{"compound": "Hf5ZrO6", "space_group": "P-6", "method": "SCAN+rVV10", "volume of the unit cell [Å³]": 146.7, "number of atoms in the cell": 12, "volume per atom [Å³]": 12.22}
{"compound": "RbTa2SbO8", "space_group": "P2/c", "method": "r2SCAN+rVV10", "cell volume (24 atoms) [Å³]": 336.7}
{"compound": "Lu2MgZr4O12", "space_group": "P1", "method": "r2SCAN meta-GGA", "volume of the conventional unit cell [Å³]": 231.4, "number of formula units Z": 1, "volume per atom [Å³]": 12.18}
{"compound": "In14Ge6TeS28", "space_group": "P-1", "method": "r2SCAN meta-GGA", "unit cell volume (49 atoms) [Å³]": 1151}
{"compound": "Sc3RhCo2Ge3", "space_group": "Amm2", "method": "DFT (PBEsol)", "volume of the unit cell (18 atoms) [Å³]": 272.3, "volume per atom [Å³]": 15.13}
{"compound": "RbBSe3", "space_group": "Cc", "method": "DFT (PBE)", "volume of the conventional unit cell (Z = 4) [Å³]": 580.0, "volume per atom [Å³]": 29.00}
{"compound": "InGa6As7", "space_group": "R3m", "method": "GFN1-xTB (tight binding)", "unit cell volume (hexagonal axes) [Å³]": 1015, "number of formula units Z": 3, "volume per atom [Å³]": 24.16}
{"compound": "inverse spinel nickel cobalt oxide", "space_group": "Imma", "method": "r2SCAN+U", "unit-cell volume (28 atoms) [Å³]": 270.5}
{"compound": "body-centered cubic molybdenum", "method": "DFT (PBE)", "unit-cell volume (2 atoms) [Å³]": 31.54}
{"compound": "ordered In2Se1.5S1.5", "space_group": "I41md", "method": "r2SCAN+rVV10", "unit cell volume [Å³]": 2000, "number of atoms in the cell": 80}
{"compound": "In2GaAlS6", "space_group": "P-6m2", "method": "r2SCAN meta-GGA", "unit cell volume [Å³]": 209.0, "number of formula units Z": 1}
{"compound": "AuSi2P3", "space_group": "Cmc21", "method": "HSEsol", "volume of the conventional unit cell [Å³]": 447.4, "number of atoms in the cell": 24}
{"compound": "Zn5HgS2Te4", "space_group": "P3m1", "method": "HSE06 hybrid DFT", "cell volume V (Z = 1) [Å³]": 322.5}
{"compound": "CaCu2F6", "space_group": "C2/m", "method": "r2SCAN+U", "cell volume [Å³]": 241.4, "number of atoms in the cell": 18, "volume per atom [Å³]": 13.41}
{"compound": "TaSi5C4Ge2", "space_group": "P3m1", "method": "DFT (PBEsol)", "unit cell volume [Å³]": 161.1, "number of atoms in the cell": 12}
{"compound": "Ga2InB2As5", "space_group": "Imm2", "method": "MACE-MPA-0 (machine-learned potential)", "unit cell volume [Å³]": 407.2, "number of atoms in the cell": 20}
{"compound": "K5Tl3O", "space_group": "Cmcm", "method": "r2SCAN meta-GGA", "conventional cell volume (72 atoms) [Å³]": 2421, "volume per atom [Å³]": 33.63}
{"compound": "Zr6CO2", "space_group": "P-31m", "method": "r2SCAN meta-GGA", "unit cell volume (9 atoms) [Å³]": 146.2}
{"compound": "eta-Cu2In", "space_group": "P63/mmc", "method": "revPBE", "unit cell volume (6 atoms) [Å³]": 97.34}
{"compound": "Ga2AlBP4", "space_group": "I-42m", "method": "r2SCAN-L", "cell volume (Z = 2) [Å³]": 285.3, "volume per atom [Å³]": 17.83}
{"compound": "Cs2AgYI6", "space_group": "P4/mmm", "method": "DFT (PBEsol)", "cell volume V (Z = 1) [Å³]": 428.9, "volume per atom [Å³]": 42.89}
{"compound": "SbAs3Te6", "space_group": "P21/m", "method": "DFT (PBEsol)", "volume of the unit cell [Å³]": 591.3, "number of formula units Z": 2, "volume per atom [Å³]": 29.57}
{"compound": "RbLaZr2S6", "space_group": "P4/mmm", "method": "DFT (PBE)", "unit cell volume [Å³]": 249.7, "number of atoms in the cell": 10}
{"compound": "calcium boride", "space_group": "Pm-3m", "method": "DFT-LDA", "unit cell volume [Å³]": 68.32, "number of formula units Z": 1}